Calculated properties

When monoclinic Mo2NbO8 in C2/m is calculated with GGA-PBEsol, the cell volume (Z = 2) is 355.9 Å³. We ran TM on LiCu2AgZrSe4 in P-42m and found that its volume of the conventional unit cell (9 atoms) is 200.6 Å³ and its volume per atom is 22.28 Å³.